Within DFT-PBE, Na13Hg5 in P-3m1 is found to have a total spin moment of 0.00 μB/formula unit.

Within OFR2, tetragonal RuTaO4 in I41md is found to have a net moment per formula unit of 0.95 μB.

triclinic AgCr(PO4)2 in P-1 was studied in r²SCAN+U, where its total magnetic moment per formula unit equals 1.01 μB.

Within DFT-r2SCAN, monoclinic GaAlGe2Te2 in P21/m is found to have a M_tot of 0.00 μB per formula unit.

GdPd3 in Pm-3m was studied in RPBE (remark: in its own antiferromagnetic order), where its net magnetic moment equals 0.00 μB per formula unit.

Within DFT-r2SCAN, hexagonal Ti5Si3N in P63/mcm is found to have a net magnetic moment per f.u. of 0.00 μB.

Within DFT-PBEsol, hexagonal LuPdSn in P-62m is found to have a magnetic moment per formula unit of 0.00 μB.

RhSi in P21/c was studied in DFT-r2SCAN, where its net magnetic moment per f.u. equals 0.00 μB.

Ti2AlC MAX phase in P63/mmc was studied in DFT-r2SCAN, where its total magnetic moment equals 0.00 μB per formula unit.

tetragonal Co8RhPt in P4/m was studied in DFT-HSE06 (remark: another spin order may be lower), where its total magnetic moment equals 17.97 μB/formula unit.

Within DFT-PBE, Mn2PtNi5 in P4/mmm (remark: another spin order may be lower) is found to have a magnetic moment per formula unit of 9.55 μB.

cubic AgTi2S4 in Fd-3m was studied in DFT-r2SCAN, where its total magnetic moment per formula unit equals 0.92 μB.

VSe in P63/mmc was studied in DFT-PBE (remark: not the ground state), where its M_tot equals 2.24 μB per formula unit.

Within DFT-r2SCAN, trigonal Li2Ru4RhIr in P3m1 is found to have a net moment of 0.00 μB/formula unit.

orthorhombic Fe3Mn2PdNi6 in Pmm2 was studied in DFT-HSE06 (remark: doubtful: the cell isn't fully relaxed; another spin order may be lower), where its magnetic moment equals 22.86 μB/formula unit.

Within TASK, rhombohedral MgCr2SnO6 in R3 (remark: another spin order may be lower) is found to have a total spin moment of 6.0 μB/formula unit.

tetragonal RhCoAl2 in P4/mmm was studied in DFT-r2SCAN, where its net moment equals 0.35 μB/formula unit.

monoclinic Er2PdGa3 in Cm was studied in DFT-r2SCAN (remark: 4f moments left out), where its total magnetic moment equals 0.00 μB per formula unit.

Within optB86b-vdW, Cu2IrCl6 in R-3 is found to have a magnetic moment of 0.00 μB/formula unit.

Within r²SCANh, rhombohedral CdZn7(O2)8 in R-3 is found to have a net moment per formula unit of 0.00 μB.

Within DFT-r2SCAN, triclinic Ni4Pt7 in P-1 is found to have a total spin moment of 6.25 μB/formula unit.

rhombohedral PdCoNi6 in R-3m was studied in DFT-PBEsol (remark: another spin order may be lower), where its M_tot equals 5.48 μB per formula unit.

Within DFT-r2SCAN, tetragonal ScPt5Bi2 in I4/mmm is found to have a net magnetic moment of 0.00 μB per formula unit.

cubic MnIrCo4 in F-43m was studied in DFT-r2SCAN (remark: another spin order may be lower), where its total magnetic moment equals 12.00 μB/formula unit.